compound	symmetry	method	formation energy from the elements [eV/atom]
TlAgTiF$_6$	No. 143	r2SCAN meta-GGA	-2.77
Ti2Pd3Zn	P4mm	r2SCAN meta-GGA	-0.62
Mn$_3$NiP$_4$	No. 6	r2SCAN meta-GGA	-0.53
CrV$_3$O$_{10}$	No. 115	r2SCAN+U+rVV10	-2.07